Calculated properties

- tetragonal zircon BiO$_{4}$V: MACE-MPA-0 (machine-learned potential) lowest Γ-point phonon frequency excluding acoustic modes (imaginary reported as negative) 73.02 cm-1
- GdPt2In (P63/mmc): r2SCAN elastic shear modulus 41.7 GPa, modulus of elasticity in tension 113 GPa, lateral contraction ratio ν 0.36, mass density 13.4 g/cm^3, incompressibility K 130 GPa, universal anisotropy 0.14
- rocksalt AsSc, (100) slab, AsSc-terminated, with AsSc beneath: r2SCAN isotropic part of the surface stress tensor (positive for tension) 1.7 N/m
- Na$_{2}$Co(H$_{2}$P$_{2}$O$_{7}$)$_{2}$·4H$_{2}$O (P2$_{1}$/m): HSE06 largest magnitude of the magnetisation integrated over one Co-centred atomic sphere 2.66 μB
- Sc4GeC2S (P-6m2): r2SCAN DOS(E$_{F}$) 0.089 per eV per atom
- MgO$_{5}$Ti$_{2}$ (P2$_{1}$): r2SCAN (remark: signs depend on the cell's orientation) piezoelectric coefficient d$_{14}$ 1.0 pC/N, piezoelectric coefficient d$_{16}$ -2.6 pC/N, piezoelectric coefficient d$_{21}$ 0.7 pC/N, piezoelectric coefficient d$_{22}$ -1.0 pC/N, piezoelectric coefficient d$_{23}$ -0.4 pC/N, piezoelectric coefficient d$_{25}$ -1.3 pC/N
- Al2Ge2O7 (P43212): r2SCAN E$_{f}$ -2.30 eV per atom
- BaGe$_{2}$RhRu (I-4m2): r2SCAN germanium 4s occupation number per atom 1.5, mean energy of the filled germanium 4s states measured from the Fermi level -8.79 eV, germanium 4p occupation number per atom 2.9, mean energy of the filled germanium 4p states measured from the Fermi level -3.00 eV
- BeKP (C2/m): r2SCAN energy above hull (E$_{hull}$) 0.0 meV/atom, cohesive energy per atom 3.27 eV per atom, mass density 1.93 g/cm^3
- Cu$_{2}$Y$_{3}$Zn (P-3m1): r2SCAN mean Bader effective charge Q$_{B}$ of Y 1.50 e, mean Bader effective charge Q$_{B}$ of Cu -1.53 e, mean Bader effective charge Q$_{B}$ of Zn -1.43 e
- amorphous (Al$_{2}$O$_{3}$)$_{0.905}$(HfO$_{2}$)$_{0.095}$: r2SCAN+rVV10 (remark: a learned potential made the glass) optical dielectric constant 2.92, relative permittivity ε$_{r}$ (static) 8.99
- As$_{2}$Ge$_{2}$Se$_{5}$ (P-3m1), free carriers (electrons): r2SCAN + SOC (remark: The undoped crystal's own electrons and holes change the coefficient by 10 μV/K or more up to 10¹⁸ per cm³ at 600 K and up to 10¹⁹ at 900 K, and the second set's often at heavier doping and lower temperature too. Those values hang on the gap, and on giving electrons and holes the same relaxation time. r2SCAN usually makes a gap too narrow. HSE06 gives these bands a gap of 0.70 eV) (S²σ/τ)_max at room temperature subject to abs(S) ≥ 100 μV/K 13 ×10¹⁰ W/(m K² s)